{"formula": "Ni1 Si1 V6", "sg": "#200", "xc": "r2SCAN + SOC", "spin-only saturation magnetization μ₀M_s [T]": 0.32}
{"formula": "Cu2 Mn1 Te2", "sg": "#216", "xc": "r²SCAN", "D_calc [g/cm³]": 6.70, "decomposition energy (negative if stable) [meV per atom]": 37, "E_coh per atom [eV per atom]": 3.36}
{"formula": "Pd1 Si1 V1", "sg": "#62", "xc": "r²SCAN", "K_0 [GPa]": 160}
{"formula": "Al2 Ga2 Mg1", "sg": "#139", "case": "(100) face, 6.2 Å thick layer", "xc": "HISS", "density of states within about 0.2 eV of the Fermi energy [states/eV per atom]": 0.300}
{"formula": "N1 O3 Zr8", "sg": "#12", "xc": "r²SCAN", "closest Zr–N contact distance [angstrom]": 2.28, "closest Zr–O contact distance [angstrom]": 2.31}
{"formula": "C4 Hf3 Si1", "sg": "#160", "xc": "r²SCAN", "ΔH_f [eV per atom]": -0.6}
{"formula": "Mn3CoP4", "sg": "Pm", "xc": "r²SCAN", "ρλ product along the least favorable axis [×10⁻¹⁶ Ω m²]": 155}
{"formula": "C1 Mn1 Y2 Zn1", "sg": "#123", "case": "(001) face, top layer half a layer of MnZn, then Y2C", "xc": "r²SCAN", "magnetic moment within the atomic spheres of the uppermost Mn atoms [Bohr magnetons]": 3.42}
{"formula": "Ca1 Co2 P1 Si1", "sg": "#107", "xc": "r²SCAN", "abs(C_Q) for Co [MHz]": 27.5, "highest pure quadrupole resonance frequency of cobalt [MHz]": 5.65, "EFG V_zz (Si) [×10²¹ V/m²]": 3.63, "quadrupole asymmetry parameter for silicon": 0.10, "EFG V_zz (P) [×10²¹ V/m²]": 3.84, "quadrupole asymmetry parameter for phosphorus": 0.04}
{"formula": "Sb2 Sn2 Te5", "sg": "#8", "xc": "r²SCAN", "D_calc [g/cm³]": 6.049, "avg. NN distance r_NN [angstrom]": 2.970, "unit cell dimension a [angstrom]": 14.01, "unit cell dimension b [angstrom]": 6.224, "c-axis lattice parameter [angstrom]": 9.883, "conventional unit-cell parameter β [degrees]": 134.5}
{"formula": "C17H17NO", "sg": "#4", "xc": "r2SCAN+rVV10", "electron effective mass m_e* along the b direction [mₑ]": 3.5, "electron effective mass in a direction tilted 4 degrees from the a axis [mₑ]": 7.6, "electron m* at 4° relative to the a–b plane normal [mₑ]": 21}
{"formula": "PbFCl-type LaSF(001) with a trigonal Nd2O2Se(01-11) overlayer", "xc": "r2SCAN+rVV10 with HSE06 band edges", "remark": "4f levels left out", "hole barrier from Nd2O2Se into LaSF [eV]": 0.668, "electron barrier from LaSF into Nd2O2Se [eV]": 1.30}
{"formula": "MoO2 (molybdenum dioxide)", "sg": "#160", "xc": "r2SCAN+U+rVV10", "average partial charge on molybdenum by Bader partitioning [e]": 1.99, "average partial charge on oxygen by Bader partitioning [e]": -1.00}
{"formula": "Ba1 Cl1 P1 Pb1", "sg": "#160", "xc": "r2SCANh", "computed minimum direct band gap [eV]": 2.041}
{"formula": "VS2 (vanadium disulfide)", "sg": "#186", "xc": "r²SCAN", "mean atomic spin moment of vanadium including its induced spin density [Bohr magnetons]": 1}
{"formula": "Ag1 Mg1 Sr2", "sg": "#38", "xc": "r²SCAN", "density of states within about 0.2 eV of the Fermi energy [states/eV per atom]": 0.727, "average v_F [10⁵ m/s]": 4.548}
{"formula": "Fe1 Pt9 Y2", "sg": "#123", "xc": "r²SCAN", "average partial charge on yttrium by Bader partitioning [e]": 1.80, "average partial charge on iron by Bader partitioning [e]": 1.06, "average partial charge on platinum by Bader partitioning [e]": -0.52}
{"formula": "C1 Co1 Hf1", "sg": "#189", "xc": "r²SCAN", "modulus of elasticity in shear [GPa]": 146, "Young's modulus (Y) [GPa]": 366, "Poisson's ratio": 0.26, "D_calc [g/cm³]": 12.4, "bulk modulus B [GPa]": 251, "A_U": 0.10}
{"formula": "Co1 Mg1 O6 Sr3", "sg": "#15", "xc": "r2SCAN+U", "specific heat c_v at 298 K [J/g·K]": 0.502}
{"formula": "C1 Mo2 N1 Re2", "sg": "#187", "xc": "Meep, on r2SCAN", "wire-grid extinction ratio (ER) at λ = 365 nm [dB]": 50.9, "wire grid polarizer transmission (365 nm) [%]": 57}
{"formula": "Co1 O8 Pb1 Tc2", "sg": "#12", "xc": "r2SCAN+U", "on-site magnetic moment m_Co [Bohr magnetons]": 2.49, "on-site magnetic moment m_Tc [Bohr magnetons]": -0.39}
{"formula": "As1 Au2 Cs3 K1 P1", "sg": "#6", "xc": "r2SCAN+D4", "remark": "doubtful: it includes the strain energy of another functional's geometry", "enthalpy of mixing ΔH_mix from the Pm end members Cs3KAu2P2 and Cs3KAu2As2 [meV per atom]": 2.610}
{"formula": "Al1 Pt1 Ti6", "sg": "#200", "xc": "PET-MAD-S 1.6 (machine-learned potential)", "lowest q = 0 optical phonon frequency ν_opt (minus sign if imaginary) [cm⁻¹]": 116.9}
{"formula": "Cd1 N3 Sb1 Zn1", "sg": "#8", "xc": "SevenNet-0+D3(BJ) (machine-learned potential)", "remark": "without LO-TO splitting", "top zone-centre optical mode [cm⁻¹]": 727}
{"formula": "Ga1 In2 N3", "sg": "#156", "xc": "PBEsol", "remark": "without LO-TO splitting", "top zone-centre optical mode [cm⁻¹]": 655}
{"formula": "Ga1 Pt1 Si1", "sg": "#129", "xc": "HSE06", "remark": "doubtful: it includes the strain energy of another functional's geometry", "ΔH_f [eV per atom]": -0.6}
{"formula": "Cr1 Mn1 Ru1 Sn1", "sg": "#216", "xc": "r²SCAN", "wavelength at the reflectance minimum [nm]": 460, "reflectivity at the dip [%]": 40}
{"formula": "B3 In1 N4", "sg": "#156", "xc": "PBEsol", "ΔH_f [eV per atom]": -0.4}
{"formula": "CdZnSe2", "sg": "R3m", "case": "at 300 K", "xc": "r2SCAN+rVV10", "cutoff frequency for 50% of the phonon heat transport [cm⁻¹]": 34, "cutoff frequency for 90% of the phonon heat transport [cm⁻¹]": 85}
{"formula": "YIn/Ge(100) interface", "xc": "r2SCAN with HSE06 band edges", "remark": "this method failed its lab check", "Φ_Bn [eV]": 0.35, "Φ_Bp [eV]": 0.30}
{"formula": "Na1 Pa1 Se2", "sg": "#166", "xc": "r2SCAN+rVV10", "real part of the dielectric constant at a wavelength of 633 nm": 1.2, "absorptive part ε_2 of the complex permittivity for 633 nm light": 4.1}
{"formula": "Al1 Cl6 I1", "sg": "#4", "case": "Be_Al", "xc": "r2SCAN+rVV10 with HSE06 band edges", "remark": "further charges may be stable", "E_ZPL (electron capture, initial charge 0) [eV]": 1.67, "E_rel (e⁻ capture at q = 0) [eV]": 1.10, "mean energy of the phonons coupled to electron capture by a center of charge 0 [meV]": 35, "S (Huang–Rhys, lower bound) for e⁻ capture at q = 0": 31.1, "classical energy barrier to non-radiative electron capture by the defect in charge state 0 [eV]": 0.08}